compound, symmetry, case, method, lowest direct bandgap relative to the fundamental bandgap (one-shot GW from r2SCAN) [eV]
Rb2SiAs2, Ibam, start: r²SCAN, G0W0@r2SCAN, 0.38